Calculated properties

- intermetallic RhPtAl2 (space group P4/mmm, No. 123): PBE lowest optical phonon at the zone centre (negative if imaginary) 95.58 cm⁻¹
- intermetallic RhIrAl2 (space group P4/mmm, No. 123): r2SCAN lowest optical phonon at the zone centre (negative if imaginary) 126.3 cm⁻¹, resistivity from phonons at 300 K (in the basal plane) 5.442 μΩ cm, resistivity from phonons at 300 K (along c) 5.741 μΩ cm, electron-phonon coupling constant λ 0.169, electrons' mean free path at 300 K 59.83 nm
- tetragonal Cr2B: PET-OMAD-S (machine-learned potential) lowest optical phonon at the zone centre (negative if imaginary) -141.3 cm⁻¹
- Na2BaSi4 (space group Ima2): PET-OMat-S (machine-learned potential) lowest optical phonon at the zone centre (negative if imaginary) 15.33 cm⁻¹
- mercury zinc sulfide (HgZn2S3) (space group P3m1, No. 156): Stillinger-Weber (force field) lowest optical phonon at the zone centre (negative if imaginary) 56.24 cm⁻¹
- half-Heusler MgLiP (space group F-43m, No. 216): PBEsol lowest optical phonon at the zone centre (negative if imaginary) 305.7 cm⁻¹
- L12 Ir3Nb, using the HfIr3 cell parameters: PBEsol lowest optical phonon at the zone centre (negative if imaginary) 128.1 cm⁻¹, electron-phonon coupling constant λ 0.237, electrons' mean free path at 300 K 16.78 nm
- scandium aluminum nitride (ScAlN2) (space group R-3m, No. 166), +2% isotropic strain within the (11-20) plane: PW91 lowest optical phonon at the zone centre (negative if imaginary) 172.6 cm⁻¹
- ZrHf2Ge2O10 (space group R3m, No. 160): PET-OMat-S (machine-learned potential) lowest optical phonon at the zone centre (negative if imaginary) -55.01 cm⁻¹
- cadmium palladium fluoride (CdPdF6) (space group R-3, No. 148): PBEsol lowest optical phonon at the zone centre (negative if imaginary) 115.2 cm⁻¹
- magnesium zinc oxide (MgZnO2) (space group R-3m, No. 166), -0.8% uniaxial deformation along [1-100]: PET-OMAD-S (machine-learned potential) lowest optical phonon at the zone centre (negative if imaginary) 169.4 cm⁻¹
- hcp Cd, 1 GPa: LDA lowest optical phonon at the zone centre (negative if imaginary) 46.20 cm⁻¹
- intermetallic LaAl2Ga2 (space group P-3m1, No. 164): PBEsol lowest optical phonon at the zone centre (negative if imaginary) 71.13 cm⁻¹
- GaAlBP3 (space group P3m1): PET-OMat-S (machine-learned potential) lowest optical phonon at the zone centre (negative if imaginary) 82.62 cm⁻¹, mean lattice thermal conductivity at 300 K 23.94 W/(m K), lattice thermal conductivity across the c axis at 300 K 25.88 W/(m K), lattice thermal conductivity along the c axis at 300 K 20.04 W/(m K), mean lattice thermal conductivity at 300 K with a single isotope of each element 24.53 W/(m K)
- intermetallic TaIr2Al (space group P4/mmm, No. 123): PBEsol lowest optical phonon at the zone centre (negative if imaginary) 104.8 cm⁻¹, resistivity from phonons at 300 K (along c) 6.886 μΩ cm, electron-phonon coupling constant λ 0.439, electrons' mean free path at 300 K 18.31 nm
- intermetallic LiGa (space group Fd-3m, No. 227), ε_biax = -3% in the (001) plane, all other strains zero: vdW-DF2 lowest optical phonon at the zone centre (negative if imaginary) 148.1 cm⁻¹
- indium gallium aluminum arsenide (InGaAlAs3) (space group P3m1, No. 156): SevenNet-0 (machine-learned potential) lowest optical phonon at the zone centre (negative if imaginary) 42.57 cm⁻¹
- indium aluminum nitride (InAlN2) (space group P3m1, No. 156): PBEsol lowest optical phonon at the zone centre (negative if imaginary) 142.6 cm⁻¹, mean lattice thermal conductivity at 300 K 87.78 W/(m K), lattice thermal conductivity across the c axis at 300 K 95.22 W/(m K), lattice thermal conductivity along the c axis at 300 K 72.90 W/(m K), mean lattice thermal conductivity at 300 K with a single isotope of each element 88.69 W/(m K)
- Fe2PtPd (space group Pmmm): MACE-MPA-0 (machine-learned potential) lowest optical phonon at the zone centre (negative if imaginary) 92.89 cm⁻¹
- hcp Ru (space group P63/mmc, No. 194): LDA lowest optical phonon at the zone centre (negative if imaginary) 200.2 cm⁻¹
- LiIS3 (space group P63, No. 173): PBEsol+D3 lowest optical phonon at the zone centre (negative if imaginary) 11.36 cm⁻¹
- strontium magnesium antimonide (SrMg2Sb2) (space group P-3m1, No. 164), using the SrMg2Bi2 cell parameters: PBEsol lowest optical phonon at the zone centre (negative if imaginary) 69.78 cm⁻¹, mean electronic relative permittivity 10.29, long-wavelength refractive index (mean over directions) 3.208
- PtCuAl2 (space group P4/mmm): PET-OMat-S (machine-learned potential) lowest optical phonon at the zone centre (negative if imaginary) 79.73 cm⁻¹
- NiAs-type SnCu (space group P63/mmc), at 2 GPa: vdW-DF-cx lowest optical phonon at the zone centre (negative if imaginary) 117.8 cm⁻¹